Simulation summary

Q: What does r2SCAN+rVV10 give for K3Cu3P2 [R-3m]?
A: The conventional cell volume (hexagonal axes) is 541.9 Å³ and the number of formula units Z is 3.

Q: What does PET-OMat-S (machine-learned potential) give for Ag₂HgSiTe₄ [I4̄2m]?
A: The unit cell volume is 520.4 Å³ and the number of formula units Z is 2.